Calculated properties

MgPH in No. 5
functional: HSE
calculated VBM–CBM gap: 2.86 eV